Computed values

Task: estimate the HSE06+BSE result for triclinic silica (SiO₂) in P1, no. 1.
Answer: lowest direct exciton binding energy 1.626 eV and refractive index at 589 nm including excitonic effects 1.494
Measurements on SiO2 (quartz, P3121) find a refractive index of 1.553 (at 589.3 nm, 293 K). Measurements on SiO2 (α-quartz, P3121) find an exciton binding energy of 0.6 eV (single crystal, approximate, absorption edge minus first exciton peak).

Q: What does r²SCAN+rVV10 give for monoclinic Re₂SCl₁₂ in P2₁/m, no. 11?
A: The Re-site μ_spin magnitude (incl. SOC) is 1.30 μ_B.

Q: What does DFT (r2SCAN) give for trigonal Ga₂AlAs₂Sb in P3m1, no. 156?
A: The stiffness matrix element C44 is 32.23 GPa, the Hill-averaged Poisson ratio is 0.249, the empirical Vickers hardness estimate is 5.795 GPa, the polycrystalline longitudinal elastic wave velocity vl is 4.860 km s⁻¹, the transverse acoustic velocity vT in polycrystalline form is 2.808 km s⁻¹ and the elastic Debye temperature θD is 317.8 K.

Task: estimate the DD-RSH-CAM result for the point defect Sb(Al) in tetragonal Al₂SbAs in P-4m2, no. 115.
Answer: Franck-Condon shift dFC for capture of an electron by a center of charge +2 0.23 eV, average vibrational quantum for electron capture by a centre of charge +2 26 meV and full width at half maximum of the emission band at 300 K for electron capture at charge +2 0.27 eV

Task: estimate the DFT (r2SCAN) result for triclinic BaS₉ in P1, no. 1.
Answer: calculated density 2.37 g/cm3, energy above the convex hull of competing phases 40 meV per atom and atomization energy per atom 3.34 eV atom⁻¹

Task: estimate the hybrid DFT (HSE06) result for Se on Zn's site in MgZnSe2 in R3m.
Answer: (+1/+2) double donor level above the valence band 0.29 eV, (+1/+2) double donor level below the conduction band 2.48 eV, (0/+1) donor level above the valence band 0.75 eV, (0/+1) donor level below the conduction band 2.02 eV, (−1/0) acceptor level above the valence band 2.01 eV and (−1/0) acceptor level below the conduction band 0.76 eV

Task: estimate the hybrid DFT (HSE06) result for tetragonal BeCd₄S₅ in I-4m2, no. 119.
Answer: calculated minimum direct energy gap 2.409 eV

Q: What does r²SCAN+U give for rhombohedral MnFeTi(PO₄)₃ in R3c, no. 161 (T = 300 K)?
A: The median MFP of heat-carrying phonons is 34 nm, the κ-weighted median phonon speed is 3.9 km s⁻¹ and the τ_median of heat-conducting phonons is 6.5 ps.

Q: What does DFT (r2SCAN) give for trigonal Ni₂AuSe₃ in P-3m1, no. 164?
A: The nickel 3d density of states at the Fermi energy per eV per nickel atom is 0.30, the gold 5d density of states at the Fermi energy per eV per gold atom is 0.17 and the selenium 4p density of states at the Fermi energy per eV per selenium atom is 0.17.

Task: estimate the SG4 result for rhombohedral Zr₂Se₃ in R-3, no. 148.
Answer: electronic DOS in a window of about ±0.4 eV centered on the Fermi energy 0.487 states/eV per atom

Q: What does r²SCAN+U give for monoclinic MgCrP₂O₇ in P2₁/c, no. 14?
A: The electron effective mass along [010] is 6.4 m_0.

Q: What does r²SCAN+SOC give for Ba5Cd2As4O2 in C2/m?
A: The energy separation of the spin-split valence bands is 0.00 meV, the spin-splitting parameter α of the valence band is 0.00 eV Å, the magnitude of the conduction-band spin splitting is 0.00 meV and the coefficient α of the linear-in-k spin splitting in the conduction band is 0.00 eV Å.